Calculated properties

- Cr2Ti5O13 (P-1): r2SCAN+U 45 component of the elastic stiffness tensor in Voigt notation 16.8 GPa, 46 component of the elastic stiffness tensor in Voigt notation -14.6 GPa, 56 component of the elastic stiffness tensor in Voigt notation 18.2 GPa